First-principles data

A (10-10)-oriented surface of hafnium gallium carbide (Hf2GaC) (P63/mmc) (top layer Ga (out of Hf2Ga), then 2 Hf (out of Hf2Ga) and 2 C) was studied in r²SCAN, where its tensile surface stress averaged over directions equals 1.8 N/m.